Mg6SO3Se2 (space group P1, #1) | HSE06 | volume of the unit cell (12 atoms): 207.4 Å³
NiIr2Pt (space group Pmm2, #25) | r²SCAN | volume of the unit cell (Z = 1): 54.68 Å³
LaLu3S4TeSe (space group P1) | r²SCAN+D4+SOC | volume of the unit cell: 284.9 Å³ | number of atoms in the cell: 10
GeO2 (germanium oxide) (space group P63/mmc, #194) | LDA | volume of the unit cell (Z = 4): 252.1 Å³
AgCuCdSnSe4 (space group I-4, #82) | r²SCAN+rVV10 | volume of the unit cell: 412.6 Å³ | number of atoms in the cell: 16
Rb3ClBr2 (space group Immm) | r²SCAN | volume of the unit cell: 476.7 Å³ | number of formula units Z: 2
MgCd2Se3 (space group P3m1, #156) | r²SCAN | volume of the unit cell: 335.8 Å³ | number of atoms in the cell: 12
CaAl (space group P63/mmc, #194) | BEEF-vdW | volume of the unit cell (Z = 4): 249.1 Å³
W3MoO12 (space group Amm2) | GGA-PBE | volume of the unit cell: 460.9 Å³ | number of atoms in the cell: 32
MgHfAgZn (space group F-43m, #216) | PET-OMat-S (machine-learned potential) | volume of the unit cell (Z = 4): 292.5 Å³
LaI2Br (space group Cmc21) | HSE06+D3 | volume of the unit cell (16 atoms): 549.4 Å³
In3AlGa2P6 (space group P31m, #157) | GFN1-xTB (tight binding) | volume of the unit cell: 287.4 Å³ | number of formula units Z: 1 | volume per atom: 23.95 Å³
WMoSeTe3 (space group Pm, #6) | rev-vdW-DF2 | volume of the unit cell: 291.7 Å³ | number of formula units Z: 2 | volume per atom: 24.31 Å³
Pb2Sn2SSe3 (space group P4mm, #99) | PET-OMat-S (machine-learned potential) | volume of the unit cell: 227.1 Å³ | number of formula units Z: 1 | volume per atom: 28.38 Å³
Pt5C2O2Cl10 (space group P1, #1) | r²SCAN+D4 | volume of the unit cell (Z = 1): 433.6 Å³
Ni2InGa2 (space group P-3m1, #164) | r²SCAN | volume of the unit cell (Z = 1): 75.50 Å³ | volume per atom: 15.10 Å³
HfZr2PtTe8 (space group P2/m, #10) | r²SCAN+D3(BJ) | volume of the unit cell: 356.2 Å³ | number of formula units Z: 1
Ge3SiC (space group Ima2) | PET-OMAD-S (machine-learned potential) | volume of the unit cell (20 atoms): 350.8 Å³
Sc3CdC (space group Pm-3m, #221) | PET-MAD-S 1.6 (machine-learned potential) | volume of the unit cell: 92.79 Å³ | number of atoms in the cell: 5
BaCu2Sb2 (space group P4/nmm) | GGA-PBEsol | volume of the unit cell: 227.4 Å³ | number of formula units Z: 2 | volume per atom: 22.74 Å³
O'3-sodium nickelate (space group C2/m, #12) | r²SCAN | volume of the unit cell (8 atoms): 78.16 Å³ | volume per atom: 9.770 Å³
InGaAsP (space group Cc, #9) | HSE06 | volume of the unit cell: 386.6 Å³ | number of atoms in the cell: 16
SrAu2Si2 (space group I4/mmm) | r²SCAN | volume of the unit cell (Z = 2): 198.5 Å³
Sn3Pt2Te10 (space group P-3m1, #164) | r²SCAN+D3(BJ) | volume of the unit cell (Z = 1): 434.6 Å³
Ba2P2O5 (space group P4/mmm, #123) | r²SCAN-L | volume of the unit cell (9 atoms): 125.5 Å³
Rb2LiRhI6 (space group Fm-3m, #225) | r²SCAN | volume of the unit cell: 1480 Å³ | number of atoms in the cell: 40
CsK2SnTe3 (space group P21/c, #14) | r²SCAN+rVV10 | volume of the unit cell (Z = 4): 1170 Å³
FeWO4Cl (space group P4/nmm) | r²SCAN+U+rVV10 | volume of the unit cell: 229.0 Å³ | number of formula units Z: 2
double perovskite Ba2YOsO6 | GGA-PBEsol (remark: not the ground state) | volume of the unit cell (40 atoms): 575.0 Å³
YZrSb (space group P4/nmm, #129) | GGA-PBEsol | volume of the unit cell: 147.5 Å³ | number of formula units Z: 2 | volume per atom: 24.58 Å³
HfV3Mo2Ge4 (space group Amm2, #38) | r²SCAN | volume of the unit cell: 303.6 Å³ | number of atoms in the cell: 20
LaSc3Al8 (space group R3m, #160) | r²SCAN | volume of the unit cell (hexagonal axes): 690.8 Å³ | number of atoms in the cell: 36